Computed values

When Ti5Rh4Al (space group P4/mmm) is calculated with r²SCAN+SOC, the unit cell volume (10 atoms) is 149.8 Å³ and the volume per atom is 14.98 Å³.

When fcc elemental gallium is calculated with r²SCAN+rVV10, the unit cell volume is 70.20 Å³ and the number of atoms in the cell is 4.

When Ti5Rh6In (space group P2/m) is calculated with r2SCAN, the unit cell volume is 180.4 Å³ and the number of formula units Z is 1.

When LaYGeMoO8 (space group I-4) is calculated with LC-ωPBE, the unit cell volume (24 atoms) is 304.0 Å³.

When MoB2S4 (space group P3m1) is calculated with r²SCAN+rVV10, the unit cell volume is 109.0 Å³ and the number of atoms in the cell is 7.

We ran r²SCAN+rVV10 on silver pertechnetate (AgTcO4) (space group I41/amd) and found that its unit cell volume (24 atoms) is 359.8 Å³.

We ran r2SCAN on Ti2Mo2SnC3 (space group P63/mmc) and found that its unit cell volume (Z = 2) is 196.5 Å³.

We ran r²SCAN-L on ordered PtIn0.2Al0.8 (space group P4/mmm) and found that its unit cell volume is 153.4 Å³ and its number of atoms in the cell is 10.